Within r2SCAN+rVV10, monoclinic Rb₂LiBS₃ (space group C2, #5) is found to have an absolute value of the nuclear quadrupole coupling constant of boron of 2.29 MHz and a highest nuclear quadrupole resonance frequency of boron of 1.15 MHz. Within r2SCAN+rVV10 with HSE06 band edges, P-4m2 Si3Ge(112) [diamond structure (110)] on F-43m GaN(110) is found to have a valence band offset ΔEv (positive if lower in GaN) of 2.13 eV and a conduction band offset ΔEc (positive if lower in GaN) of -0.0448 eV. monoclinic C₄H₇N₃O₂S (space group P2/c, #13) was studied in r2SCAN+rVV10, where its average electron effective mass equals 9.80 m₀. Within r2SCAN+rVV10, bilayer Pt₂TlSe₃ (remark: this method failed a lab check: normal stiffness) is found to have a normal stiffness of 68.1 GPa/nm. monoclinic CrPd₂Cu₂ (space group C2/m, #12) was studied in r²SCAN, where its plasma frequency ωp equals 3.78 eV, its √⟨v_F²⟩ equals 4.34 ×10⁵ m/s, its product of electrical resistivity ρ and carrier mean free path λ equals 16.1 ×10⁻¹⁶ Ω m², its lowest plasma frequency ωp equals 2.95 eV, its ħω_p (max) equals 4.49 eV and its product of resistivity and electron mean free path along the most favourable axis equals 11.8 ×10⁻¹⁶ Ω m². zinc-blende BP (space group F-43m) was studied in r²SCAN, where its TD-DFT optical penetration depth δp at λ = 30.4 nm equals 80.7 nm, its TD-DFT optical penetration depth δp at λ = 58.4 nm equals 12.9 nm, its TDDFT reflectance at 30.4 nm equals 0.61 % and its TDDFT reflectance at 58.4 nm equals 28.2 %. monoclinic MnB₂O₄ (space group C2/c, #15) was studied in HSE06, where its theoretical lowest direct bandgap equals 5.89 eV. Within r2SCAN+rVV10 with HSE06 band edges, interstitial sulfur (Sᵢ) in orthorhombic InAsS₃ (space group Cmc2₁, #36) (in the growth that favours it most) is found to have a formation energy in the +4 charge state with the Fermi level at the valence band maximum of 0.13 eV, a formation energy in the +3 charge state with the Fermi level at the valence band maximum of 0.14 eV, a formation energy in the +2 charge state with the Fermi level at the valence band maximum of -0.04 eV, a formation energy in the +1 charge state with the Fermi level at the valence band maximum of 0.93 eV, a formation energy in the 0 charge state with the Fermi level at the valence band maximum of 0.96 eV and a formation energy in the -1 charge state with the Fermi level at the valence band maximum of 3.27 eV. A sheet of MnPd2O6 (space group P-31m) (1 layer) was studied in HSE06, where its theoretical energy band gap equals 3.26 eV. Within PBEsol, trigonal ordered RhAl₀.₅In₀.₅ (space group P-3m1, #164) is found to have a ΔEf of -0.71 eV per atom. monoclinic Mg₂TaMoO₆ (space group P2₁/m, #11) was studied in r2SCAN+U, where its me* (6° from [101]) equals 0.89 m₀, its me* (8° from [10−1]) equals 1.7 m₀ and its electron m* (∥ b) equals 2.2 m₀. Within r²SCAN, tetragonal ZnInGa₅ (space group P4/mmm, #123) is found to have a Ga 4s orbital occupancy per atom of 1.3, a centre of gravity of the occupied Ga 4s states with respect to the Fermi energy of -5.45 eV, a Ga 4p orbital occupancy per atom of 2.0 and a centre of gravity of the occupied Ga 4p states with respect to the Fermi energy of -3.92 eV. Within r²SCAN, Cl substituting for C (site 2 of 2) in Ta5Ga2C3 (space group R-3m) (11.1% Cl) is found to have an electronic density of states near the Fermi level (within about 0.4 eV) of 0.382 states/eV per atom. HfNbBN (space group R3m) was studied in LDA, where its atomic volume equals 11.6 Å3/atom. Within r²SCAN, Zr2BiS (space group R3m) is found to have an unscreened Drude plasma energy of 4.20 eV, a lowest principal unscreened plasma frequency of 3.94 eV, a first (lowest) plasmon energy of 18.21 eV, a total solar absorptance of an opaque surface of 43 %, a T_vis of a 10 nm film of 21 % and a width of the hyperbolic frequency range of 0.00 eV. monoclinic C₆H₁₆I₄N₂Pb (space group P2₁/c, #14) was studied in r2SCAN shifted to the HSE06 gap+SOC, where its theoretical onset energy in excess of the band gap Eg equals 0.00 eV, its optical absorption edge at 10 μm⁻¹ (direct transitions only) equals 2.80 eV, its 589 nm absorption coefficient due to k-conserving transitions equals 1.9 per μm and its ideal solar cell efficiency η (thickness L = 0.5 μm, direct absorption) equals 19.9 %. Within r2SCAN+U, rhombohedral Hg₄Fe₂In₃Cr₃O₁₆ (space group R-3m, #166) is found to have a mass per unit volume of 7.75 g/cm3 and a formation energy ΔEcp relative to the most competing phases of 51 meV per atom. Within MACE-MPA-0 (machine-learned potential), SrNiAuZn (space group R3m) (remark: without LO-TO splitting) is found to have a maximum zone-center phonon frequency (no LO-TO splitting) of 186 cm-1. Within PBEsol, orthorhombic Au₂Ag₃ (space group Immm, #71) is found to have an electronic density of states near the Fermi level (within about 0.2 eV) of 0.242 states/eV per atom. monoclinic LaMg₁₁In (space group C2/m, #12) was studied in r²SCAN, where its lightness (L*) equals 89, its a* equals 2, its CIELAB b* equals 0.00 and its CIELAB chroma C* equals 2. Within r2SCAN+rVV10 with HSE06 band edges, a selenium-on-sulfur antisite defect (Se_{S}) in orthorhombic Mg₂CdSeS₂ (space group Cmc2₁, #36) (in the growth that favours it most) is found to have a formation energy in the 0 charge state with the Fermi level at the valence band maximum of -0.10 eV. Within r²SCAN, Sr2Eu(AsO4)2 (space group R-3m) is found to have a plasma frequency ωp of 0.41 eV, a √⟨v_F²⟩ of 1.54 ×10⁵ m/s, a product of electrical resistivity ρ and carrier mean free path λ of 894 ×10⁻¹⁶ Ω m², a lowest plasma frequency ωp of 0.40 eV, a ħω_p (max) of 0.41 eV and a product of resistivity and electron mean free path along the most favourable axis of 866 ×10⁻¹⁶ Ω m². monoclinic Y₂CrMnSi₂C (space group Cm, #8) was studied in r2SCAN+SOC, where its orbital magnetic moment of chromium with spins along the b axis equals -0.020 μ_B. Ba on Bi's site in BaBiBS4 (space group C2/m) was studied in HSE06, where its trap level Et − Ev (1+/1−) equals 1.07 eV and its trap depth Ec − Et (1+/1−) equals 1.71 eV. a film of fcc Pt(110) on α-Ge₃N₄(10-10) was studied in r2SCAN+rVV10, where its shortest interfacial contact distance equals 1.97 angstrom and its interfacial dipole energy equals 0.64 eV. Ba2LuSbO6 (space group Fm-3m) was studied in r²SCAN, where its DOS effective mass md* of the conduction band equals 0.37 m₀, its effective conduction band density of states (300 K) equals 5.7e+18 cm^-3, its energy difference between the first and second conduction bands equals 0.94 eV, its hole effective mass mh* equals 2.7 m₀, its valence band DOS mass equals 9.0 m₀ and its effective density of states in the valence band at room temperature equals 6.8e+20 cm^-3. tetragonal Tl₄USe₅ (space group I4/m, #87) was studied in HSE06, where its theoretical lowest direct bandgap equals 1.53 eV, its theoretical SOC-corrected band gap equals 1.13 eV and its theoretical minimum direct band gap with spin-orbit coupling equals 1.13 eV. monoclinic K₂ReO₄ (space group C2/m, #12) was studied in r²SCAN, where its average Bader volume of K equals 19.7 Å^3, its average Bader volume of Re equals 14.5 Å^3 and its average Bader volume of O equals 18.3 Å^3. Within r²SCAN, rhombohedral PdSnF₆ (space group R-3, #148) is found to have a shear modulus of elasticity of 20.4 GPa, a Young's modulus of 48.6 GPa, a Poisson's ratio ν of 0.19, a mass per unit volume of 4.99 g/cm3, a bulk modulus (K) of 23.6 GPa and a universal anisotropy factor AU of 4.8. Tl2FeF5 (space group P4/mmm) was studied in PBEsol+DMFT, where its theoretical energy band gap equals 4.81 eV. Mg3Al (space group Pm-3m) was studied in r²SCAN, where its nearest-neighbour Mg–Al distance equals 3.08 angstrom and its first-neighbor distance r(Mg–Mg) equals 3.08 angstrom. Within r2SCAN+SOC, p-type carriers in monoclinic SrBeF₄ (space group P2₁/c, #14) (remark: The holes are so heavy that they may hop rather than move in bands, which the calculation assumes) is found to have a maximum PF/τ at room temperature of 9.7 ×10¹⁰ W/(m K² s), a maximum PF/τ at 600 K of 11 ×10¹⁰ W/(m K² s) and a maximum PF/τ at 900 K of 10 ×10¹⁰ W/(m K² s).